DFT results

KAuBr2Cl2 [C2/c, monoclinic] was studied in r²SCAN+rVV10 shifted to the HSE06 gap, where its static index of refraction (electronic only) equals 2.20, its ε_∞ equals 4.84, its optical constant n at 589 nm equals 2.59, its optical birefringence (λ → ∞) equals 0.211, its birefringence (λ = 589 nm) equals 0.601 and its direct absorption onset at α = 1 μm⁻¹ equals 2.44 eV. Within r²SCAN+rVV10 shifted to the HSE06 gap, CuAlAt4 [I-4, tetragonal] is found to have a static index of refraction (electronic only) of 2.29, an ε_∞ of 5.22, an optical constant n at 589 nm of 2.43, an optical birefringence (λ → ∞) of 0.018, a birefringence (λ = 589 nm) of 0.036 and a direct absorption onset at α = 1 μm⁻¹ of 2.65 eV.